| Formula | Space group | Method | Result |
|---|---|---|---|
| LaSc2S4 | Cmcm | r2SCAN meta-GGA | states at the Fermi level per eV per atom of its element (La 5d) 0.28; states at the Fermi level per eV per atom of its element (La 4f) 0.18; states at the Fermi level per eV per atom of its element (Sc 3d) 0.78; states at the Fermi level per eV per atom of its element (S 3p) 0.041 |
| Ti4Al2ON | P-3m1 | r2SCAN meta-GGA | states at the Fermi level per eV per atom of its element (Ti 3d) 1.05; states at the Fermi level per eV per atom of its element (Al 3p) 0.12; states at the Fermi level per eV per atom of its element (O 2p) 0.18; states at the Fermi level per eV per atom of its element (N 2p) 0.044 |